DFT-r2SCAN run on monoclinic CaAsP [Pm] finished: mean phonon frequency (Ca) = 174 cm-1, mean phonon frequency (As) = 150 cm-1, mean phonon frequency (P) = 241 cm-1
r2SCAN+rVV10 run on rhombohedral CdSnAsP [R3m] finished: mean phonon frequency = 167 cm-1, Debye temperature of the mean phonon frequency = 321 K, widest phonon gap = 85 cm-1, zero point energy = 31.1 meV/atom, isochoric specific heat at 298 K = 0.276 J/(g K)
DFT-r2SCAN run on KEuPdO3 [C2/m] finished: mean phonon frequency = 258 cm-1, Debye temperature of the mean phonon frequency = 494 K, widest phonon gap = 124 cm-1, zero point energy = 47.9 meV/atom, isochoric specific heat at 298 K = 0.371 J/(g K)
r2SCAN+U run on purpurite (MnPO4) finished: mean phonon frequency (Mn) = 266 cm-1, mean phonon frequency (P) = 632 cm-1, mean phonon frequency (O) = 519 cm-1
DFT-r2SCAN run on triclinic Ba2CuTeO6 [P-1] finished: mean phonon frequency (Ba) = 99 cm-1, mean phonon frequency (Cu) = 199 cm-1, mean phonon frequency (Te) = 253 cm-1, mean phonon frequency (O) = 393 cm-1
DFT-r2SCAN run on rock salt TaC finished: mean phonon frequency (Ta) = 136 cm-1, mean phonon frequency (C) = 605 cm-1
DFT-r2SCAN run on triclinic U3O8(OH)2 [P-1] finished: mean phonon frequency (U) = 154 cm-1, mean phonon frequency (O) = 389 cm-1, mean phonon frequency (H) = 1574 cm-1
DFT-r2SCAN run on orthorhombic LaCoAl4 [Pmma] finished: mean phonon frequency (La) = 109 cm-1, mean phonon frequency (Co) = 205 cm-1, mean phonon frequency (Al) = 265 cm-1